| crystal | symmetry | method | Nv*K* (electrons, HSE06) | effective mass m* of electrons along the axis of smallest mass from the HSE06 hybrid functional [m₀] | HSE06 electron effective mass along the heaviest direction [m₀] | smallest HSE06 direct gap between the first and second conduction bands near the band edge [eV] | assured n-type complexity factor calculated with the HSE06 hybrid functional | assured conduction-band density of states effective mass at the HSE06 level [m₀] |
|---|---|---|---|---|---|---|---|---|
| FeSi-type RuSi | P213 | HSE06 | 21.5 | 1.65 | 1.65 | 0.05 | 16.7 | 9.84 |
| hexagonal Mg3BN3 | P63/mmc | HSE06 | 1 | 0.31 | 0.52 | 0.32 | 1 | 0.36 |